Computed values

IrMgP (Pnma, No. 62); r2SCAN; ⟨ε2^inter⟩ (800–2500 nm): 18